Computed values

Formula	Space group	Theory	Result
Au2Cu	P-3m1	PET-MAD-S 1.6 (machine-learned potential)	volume of the unit cell 47.85 Å³; number of formula units Z 1
SrHOCl	P6₃mc, No. 186	optB88-vdW	unit cell volume (Z = 2) 147.7 Å³
In₂PAs	P2₁3, No. 198	GFN1-xTB (tight binding)	unit-cell volume 378.7 Å³; number of atoms in the cell 16; volume per atom 23.67 Å³
HgCuC₂O₆	R3̄, No. 148	DFT-PBE	unit cell volume (hexagonal axes, Z = 3) 336.6 Å³; volume per atom 11.22 Å³
2H-GaS	-	vdW-DF-C09	cell volume (8 atoms) 172.5 Å³
BaAgSb	P6̄m2, No. 187	DFT (r2SCAN)	volume of the unit cell (Z = 1) 96.27 Å³
In₂AlBP₄	Amm2, No. 38	DFT-PBEsol	unit-cell volume (Z = 2) 323.0 Å³
KSrPtIrO₆	P2₁/m, No. 11	DFT (r2SCAN)	unit cell volume 299.2 Å³; number of formula units Z 2
Sc₃TiRh₂	P4mm, No. 99	optB88-vdW	cell volume 109.7 Å³; number of formula units Z 1
CuAsSe4	C2/c	DFT-PBEsol	cell volume 585.1 Å³; number of formula units Z 4
Bi₂S₅	C2, No. 5	DFT (r2SCAN)	volume of the conventional unit cell 1615 Å³; number of atoms in the cell 56
CdO	P4₂/mnm, No. 136	DFT-PBE	cell volume (8 atoms) 144.0 Å³
CuAu-ordered GaAlAs2	P-4m2	hybrid DFT (HSE06)	unit cell volume 91.72 Å³; number of formula units Z 1
SnC₆Si	Amm2, No. 38	DFT (r2SCAN)	conventional cell volume (16 atoms) 272.0 Å³; volume per atom 17.00 Å³
CsKNaSb	P3̄m1, No. 164	hybrid DFT (HSE06)	volume of the unit cell (Z = 2) 336.9 Å³; volume per atom 42.11 Å³
KBa₂GdS₄	I4̄2m, No. 121	DFT-PBE	unit cell volume 466.4 Å³; number of atoms in the cell 16; volume per atom 29.15 Å³
ZrTiPt₂Pd₄	P4/mmm, No. 123	rev-vdW-DF2	conventional cell volume 124.0 Å³; number of atoms in the cell 8
CaZnVO₄	Imma, No. 74	DFT (r2SCAN)	unit cell volume (28 atoms) 341.2 Å³
Ba₂NiZnAs₂	P6̄m2, No. 187	DFT-PBEsol	volume of the unit cell (Z = 1) 147.0 Å³
NaCl-type LaAs	-	DFT-PBEsol	cell volume 228.1 Å³; number of atoms in the cell 8; volume per atom 28.52 Å³
InGa₂P₃	I4̄m2, No. 119	DFT-PBEsol	unit-cell volume 261.1 Å³; number of formula units Z 2; volume per atom 21.76 Å³
Bi2Te3-type In₂Te₃	-	r2SCAN+rVV10	volume of the conventional unit cell (hexagonal axes) 464.1 Å³; number of formula units Z 3
AgO	P4₂/mmc, No. 131	DFT (r2SCAN)	cell volume V 58.07 Å³; number of formula units Z 2
Cu₂MgSnTe₄	I4̄2m, No. 121	DFT (r2SCAN)	cell volume 480.0 Å³; number of formula units Z 2